Q: What does PBEsol give for Mo2CAl in P-6m2?
A: The elastic Debye temperature is 587.2 K.